formula  space group  system  theory  remark  result
ordered Si0.5Ge0.5  P63mc, No. 186  -  GFN1-xTB (tight binding)  -  lowest optical phonon at the zone centre (negative if imaginary) 42.49 cm⁻¹
BaMn2As2O  P4/mmm  -  HSE06  -  computed band gap 0.00 eV
ZrRh4Sn6  I-42m, No. 121  -  r2SCAN  -  field gradient Vzz (Zr) 3.66 ×10²¹ V/m²; field gradient's asymmetry (Zr) 0.00; quadrupole coupling size (Zr) 15.6 MHz; highest NQR line (Zr) 4.68 MHz; field gradient Vzz (Rh) -2.97 ×10²¹ V/m²; field gradient's asymmetry (Rh) 0.75
TlMo2O2Cl7  P-1, No. 2  neutral O-site vacancy (site 1 of 2), 24-site supercell  CAM-B3LYP  doubtful  computed widest gap near the Fermi level 5.059 eV; computed gap between filled and empty levels 5.059 eV; net spin moment of the cell 4 μB; largest spin moment on one atom 2.448 μB
Tl2NpGeSe4  P2/m  -  HSE06  -  computed least direct gap 1.24 eV
AuTa2F12  P-1, No. 2  -  r²SCAN+rVV10  -  electron density of states mass 19 m_e; effective density of conduction states at 300 K 2.1e+21 per cm³; distance to the next conduction band of its spin 2.87 eV; distance to the conduction bottom of the other spin 2.73 eV; hole density of states mass 15 m_e; effective density of valence states at 300 K 1.5e+21 per cm³
La3Ru2Al3  C2/m, No. 12  -  r2SCAN  -  electrons per atom (filled shells, Al 3p) 2.0; band centre from the Fermi level (filled shells, Al 3p) -1.84 eV
CrGaB2O6  R-3, No. 148  uniaxial strain ∥ [0001]: +1.5%  PBEsol+DMFT  -  largest lasting moment of a d shell in the paramagnet 2.967 μB; largest instantaneous moment of a d shell 3.097 μB
W2CoRh5  Amm2  -  r2SCAN  -  net magnetic moment 0.21 μB per atom
MgZn5S2Te4  Cm, No. 8  -  PBEsol  doubtful  hole mass (harmonic mean over directions) 0.248 m_e
Mg2ZnP2  P3m1  Zn vacancy, in the growth that favours it most  r²SCAN with HSE06 band edges  further charges may be stable  formation energy with Fermi level in mid gap 0.66 eV
Sr2Pd4Al3  Cmce, No. 64  -  r2SCAN  -  states at the Fermi level 0.42 per eV per atom